Q: What does HSE give for the B-Zr pair (B_Si–Zr_Si) in quartz (SiO2) (P3_221, no. 154) (remark: the host may rearrange around B_Si–Zr_Si(+1); shallow levels aren't counted)?
A: The q_max (most positive stable charge) is 1 e.

Task: estimate the HSE result for the N-P pair (N_P–P_In) in InP (remark: shallow levels aren't counted).
Answer: q_max (most positive stable charge) 2 e and most negative thermodynamically stable charge state 0 e

Task: estimate the HSE result for the Sb-N pair (Sb_Si–N_i) in Si (remark: shallow levels aren't counted).
Answer: q_max (most positive stable charge) 2 e and most negative thermodynamically stable charge state 0 e

Q: What does HSE give for the H interstitial in HfSiO4 (I4_1/amd, no. 141) (remark: shallow levels aren't counted)?
A: The q_max (most positive stable charge) is 1 e and the most negative thermodynamically stable charge state is -1 e.